r2SCAN predicts that MgTi2Pt9 (P4/mmm) (remark: metallic, and in good metals electrons carry most of the heat) has a bulk-to-shear modulus ratio of 2.21, a longitudinal elastic wave velocity (vl) of 4.71 km s⁻¹, a transverse speed of sound of 2.50 km s⁻¹, an average acoustic velocity of 2.80 km s⁻¹, a T_Debye of 337 K and a theoretical minimum κL of 0.89 W m⁻¹ K⁻¹.